Simulation summary

Task: estimate the r²SCAN+rVV10+SOC result for Ga4SnSb2Te (I-42m) (at 4 GPa).
Answer: atomic volume 27.1 Å³/atom

Task: estimate the r²SCAN+rVV10 result for monoclinic Br₂CdFTl (P2₁/m).
Answer: hole density-of-states effective mass 5.8 m₀, valence band effective density of states Nv at room temperature 3.5e+20 cm⁻³ and VB1–VB2 splitting 0.05 eV

Task: estimate the r²SCAN shifted to the HSE06 gap result for KTlBe2F8 (C2/m).
Answer: refractive index nb at 589 nm 1.42, refractive index na at 589 nm 1.43 and refractive index at 589 nm normal to the ab plane 1.45

Q: What does r2SCAN meta-GGA give for Mg3AgAu2 (P4/mmm)?
A: The density of states at the Fermi energy is 0.28 per eV per atom.

Task: estimate the r2SCAN meta-GGA result for cubic In₈O₈Pt (Fm3̄m) (at 600 K).
Answer: median mean free path of heat-carrying phonons 58 nm, median group speed of heat-conducting phonon modes 2.8 km s⁻¹ and median relaxation time of heat-carrying phonons 19 ps

Q: What does r2SCAN meta-GGA give for hexagonal RbMgF3 (P63/mmc)?
A: The static relative permittivity is 5.8.

Q: What does HISS give for substitutional Sb on the Pt site (Sb_Pt) (6-fold site) in tetragonal Pt₃Se₄ (I4₁/amd) (1 in 12)?
A: The DOS near EF (about ±0.4 eV) is 0.258 states/eV per atom.

Q: What does r2SCAN meta-GGA give for tetragonal IrNi₂PtRh₄ (P4/mmm)?
A: The L* is 90, the colour parameter a* is -1, the b* is 3 and the chroma in the CIE L*a*b* colour space is 3.

Task: estimate the r2SCAN meta-GGA result for LiNd4Se5 (I4/m).
Answer: G 36 GPa and Young's modulus 92 GPa

Task: estimate the r²SCAN+rVV10 result for monoclinic Bi₂Ga₂In₃ (C2/m).
Answer: principal EFG component Vzz at the Ga site -7.20 ×10²¹ V/m², Ga quadrupolar asymmetry parameter ηQ 0.31, absolute value of the nuclear quadrupole coupling constant of gallium 29.8 MHz, highest pure quadrupole resonance frequency of gallium 15.1 MHz, principal EFG component Vzz at the Bi site -9.57 ×10²¹ V/m² and Bi quadrupolar asymmetry parameter ηQ 0.96

Q: What does PBEsol+DMFT give for tetragonal Al₃Fe₂Pt (P4/mmm) (+2% uniaxial strain along [100], other dimensions held)?
A: The largest long-lived d-shell local moment in the paramagnetic state is 0.441 μB, the max. d-shell μ_inst is 1.693 μB and the quasiparticle mass enhancement 1/Z is 1.536.

Q: What does r2SCAN meta-GGA give for the (310) facet of cubic NPtTi₃ (Pm3̄m)?
A: The surface energy per unit area is 2.52 J/m^2.

Task: estimate the r²SCAN+rVV10 result for monoclinic Ba₃SSe₂ (C2/c).
Answer: root mean square displacement (RMSD) of Ba along the crystallographic a axis at 298 K 0.103 Å, root-mean-square displacement of barium atoms along b at 298 K 0.104 Å, rms displacement of Ba along c at 298 K 0.103 Å, root mean square displacement (RMSD) of Se along the crystallographic a axis at 298 K 0.106 Å, root-mean-square displacement of selenium atoms along b at 298 K 0.107 Å and rms displacement of Se along c at 298 K 0.107 Å

Task: estimate the r²SCAN+rVV10 result for Rb2BiNpS4 (P2/m).
Answer: largest sphere-integrated spin magnetic moment 3.67 μB

Q: What does r2SCAN meta-GGA give for TiIrCu (Cmcm)?
A: The PDOS(EF) of titanium 3d orbitals per eV per atom of Ti is 1.26, the PDOS(EF) of iridium 5d orbitals per eV per atom of Ir is 0.24 and the PDOS(EF) of copper 3d orbitals per eV per atom of Cu is 0.22.

Q: What does r2SCAN meta-GGA give for monoclinic O₅PPa (C2/c)?
A: The O 2p orbital occupancy per atom is 4.8 and the centroid of the occupied O 2p PDOS (E_VBM = 0) is -2.43 eV.